Compound, Method, Valence band offset (GaP relative to SiO2) [eV], Conduction band offset (GaP relative to SiO2) [eV]
cubic GaP (100)/SiO2 (001) [I-42d], r2SCAN+rVV10 with HSE06 band edges, 3.53, -2.09